Q: What does DFT (r2SCAN) give for MnIr5Ga4 (space group P4/mmm)?
A: The product of resistivity and electron mean free path along the least favourable axis is 185 ×10⁻¹⁶ Ω m².

Task: estimate the DFT (r2SCAN) result for Hf2TiN3 (space group Immm, No. 71).
Answer: product of resistivity and electron mean free path along the least favourable axis 18.7 ×10⁻¹⁶ Ω m²

Task: estimate the DFT (r2SCAN) result for ScNi9Sn2 (space group P4/mmm, No. 123).
Answer: product of resistivity and electron mean free path along the least favourable axis 28.8 ×10⁻¹⁶ Ω m² and transport spin polarization 25 %

Task: estimate the DFT (r2SCAN) result for Ag5AsSe6 (space group C2/m, No. 12).
Answer: product of resistivity and electron mean free path along the least favourable axis 21.2 ×10⁻¹⁶ Ω m²

Q: What does DFT (r2SCAN) give for Sc5Ni2Au (space group I4/mcm)?
A: The product of resistivity and electron mean free path along the least favourable axis is 30.0 ×10⁻¹⁶ Ω m² and the transport spin polarization is -3 %.

Q: What does r2SCAN+U give for MnTeO2 (space group R-3m, No. 166)?
A: The product of resistivity and electron mean free path along the least favourable axis is 77.5 ×10⁻¹⁶ Ω m².

Q: What does r2SCAN+rVV10 give for Rb2TlPuSe4 (space group P2/m, No. 10)?
A: The product of resistivity and electron mean free path along the least favourable axis is 748 ×10⁻¹⁶ Ω m² and the transport spin polarization is -32 %.

Task: estimate the DFT (r2SCAN) result for Sr2RhZrO6 (space group P-1, No. 2).
Answer: product of resistivity and electron mean free path along the least favourable axis 33.6 ×10⁻¹⁶ Ω m² and transport spin polarization -100 %

Q: What does DFT (r2SCAN) give for ordered Sr0.5Ca0.5PdZn (space group P-3m1, No. 164)?
A: The product of resistivity and electron mean free path along the least favourable axis is 28.5 ×10⁻¹⁶ Ω m².

Task: estimate the DFT (r2SCAN) result for ZrNiAl (space group P-62m, No. 189).
Answer: product of resistivity and electron mean free path along the least favourable axis 131 ×10⁻¹⁶ Ω m²

Q: What does DFT (r2SCAN) give for SrAg3Au9 (space group C2/m, No. 12)?
A: The product of resistivity and electron mean free path along the least favourable axis is 20.1 ×10⁻¹⁶ Ω m².

Task: estimate the DFT (r2SCAN) result for La2Cu3Ga (space group Pmm2, No. 25).
Answer: product of resistivity and electron mean free path along the least favourable axis 25.3 ×10⁻¹⁶ Ω m²

Task: estimate the DFT (r2SCAN) result for Cu3Al (space group R-3m, No. 166).
Answer: product of resistivity and electron mean free path along the least favourable axis 8.74 ×10⁻¹⁶ Ω m²

Task: estimate the DFT (r2SCAN) result for Ag2Au9Ga4 (space group P-3m1, No. 164).
Answer: product of resistivity and electron mean free path along the least favourable axis 20.4 ×10⁻¹⁶ Ω m²

Task: estimate the r2SCAN+rVV10 result for MgBi3 (space group Imm2, No. 44).
Answer: product of resistivity and electron mean free path along the least favourable axis 23.7 ×10⁻¹⁶ Ω m²

Q: What does DFT (r2SCAN) give for Y2NbPt9 (space group P4/mmm)?
A: The product of resistivity and electron mean free path along the least favourable axis is 27.2 ×10⁻¹⁶ Ω m².

Task: estimate the DFT (r2SCAN) result for TaCr2Si6 (space group C222, No. 21).
Answer: product of resistivity and electron mean free path along the least favourable axis 285 ×10⁻¹⁶ Ω m²

Task: estimate the DFT (r2SCAN) result for Nb3Ni3Rh2 (space group Pmmm, No. 47).
Answer: product of resistivity and electron mean free path along the least favourable axis 12.3 ×10⁻¹⁶ Ω m²

Task: estimate the DFT (r2SCAN) result for ScPdGe (space group P-62m, No. 189).
Answer: product of resistivity and electron mean free path along the least favourable axis 18.9 ×10⁻¹⁶ Ω m²

Q: What does DFT (r2SCAN) give for TiTaRh2 (space group P4/mmm, No. 123)?
A: The product of resistivity and electron mean free path along the least favourable axis is 27.6 ×10⁻¹⁶ Ω m².

Q: What does DFT (r2SCAN) give for Ca2Pt5P2 (space group P4/mmm, No. 123)?
A: The product of resistivity and electron mean free path along the least favourable axis is 35.1 ×10⁻¹⁶ Ω m².

Task: estimate the DFT (r2SCAN) result for Zr2CuGe (space group P21/m, No. 11).
Answer: product of resistivity and electron mean free path along the least favourable axis 29.9 ×10⁻¹⁶ Ω m² and transport spin polarization 15 %

Task: estimate the DFT (r2SCAN) result for HfCuAg (space group P4/nmm, No. 129).
Answer: product of resistivity and electron mean free path along the least favourable axis 29.2 ×10⁻¹⁶ Ω m² and transport spin polarization -2 %

Q: What does DFT (r2SCAN) give for PdIn3 (space group Pnma)?
A: The product of resistivity and electron mean free path along the least favourable axis is 19.1 ×10⁻¹⁶ Ω m².